Calculated properties

CuZnW2O8 (space group P1) | DFT-r2SCAN | frequency of the highest phonon mode: 926 cm⁻¹ | frequency of the highest longitudinal optical (LO) mode at the Γ point: 926 cm⁻¹ | average phonon frequency: 380 cm⁻¹ | ΘD from the first moment of the phonon DOS: 729 K | vibrational zero-point energy: 70.6 meV atom⁻¹